Compound & Symmetry & System & Method & Result \\
\hline
hexagonal-diamond Ge & - & -1.5% uniaxial deformation along [1-100] & GFN1-xTB (tight binding) & energy difference ΔE with respect to the unstrained lattice 1.467 meV/atom; longitudinal stress in uniaxial tension (+) or compression (−) -1.368 GPa \\
Y2Ru5SiB2 & P4/mbm, tetragonal & - & DFT-r2SCAN & unscreened Drude plasma frequency ħω_p 3.63 eV; smallest eigenvalue of the unscreened plasma frequency tensor 2.88 eV; energy of the lowest plasmon mode 16.74 eV; αs (opaque sample) 47 %; luminous transmittance T_lum for a 10 nm thin film 34 %; hyperbolic spectral bandwidth Δ(ħω) 0.00 eV \\